Task: estimate the r2SCAN+rVV10 result for CaHf(BO3)2 in R-3.
Answer: cell volume V (hexagonal axes) 333.6 Å³ and number of atoms in the cell 30